Simulation summary

Compound	Symmetry	Functional	Remark	Highest Γ-point phonon frequency [cm-1]
TiAg2	P4/nmm	PBEsol	without LO-TO splitting	299